First-principles data

Cr2Zr2SiO12 (C2/c) by DFT (r2SCAN) -> magnetic moment 0.00 μB/formula unit
monoclinic ScZn2Ga (Cm, No. 8) by DFT (r2SCAN) -> magnetic moment 0.00 μB/formula unit
monoclinic Fe3Pt7 (C2/m, No. 12) by DFT (r2SCAN) -> magnetic moment 12.29 μB/formula unit
Zr2As2Te (P21/m) by r2SCAN+rVV10 -> magnetic moment 0.00 μB/formula unit